Calculated properties

V5Ge3 [P6_3/mcm] | r2SCAN | M_tot per f.u.: 1.63 Bohr magnetons
PoTe2 [P-3m1] | r2SCAN+rVV10 | M_tot per f.u.: 0.00 Bohr magnetons
Ti2FeIr2PtAl2 [P-4m2] | HSEsol (remark: another spin order may be lower) | M_tot per f.u.: 0.80 Bohr magnetons
Sr3HfMn2O9 [P4mm] | LDA+U | M_tot per f.u.: 0.00 Bohr magnetons
DyTaN2S [P3m1] | r2SCAN (remark: 4f moments left out) | M_tot per f.u.: 0.00 Bohr magnetons
CsHgScSe3 [Cmcm] | HSEsol | M_tot per f.u.: 0.00 Bohr magnetons
In3Al5O12 [Ia-3d] | HSE06 | M_tot per f.u.: 0.00 Bohr magnetons
Zn3InPS3 [R3m] | r2SCAN+rVV10 | M_tot per f.u.: 0.00 Bohr magnetons